First-principles data

the ZnMgSe (Zn fraction 0.5)/Ge interface on Ge(110) was studied in HSE06 + SOC (remark: this method failed a lab check: barrier for electrons), where its electron barrier from the first layer into the second equals -0.216 eV. An Y_Sr center in SrLaAsSe (R3m) (at the allowed chemical potentials that minimize its formation energy) was studied in r2SCAN+rVV10 with HSE06 band edges, where its formation energy with Fermi level in mid gap equals -0.27 eV.